Calculations on RbZr₄O₂N₃ (P3̄m1) with r2SCAN, for its lowest face yield a work function of 2.62 eV.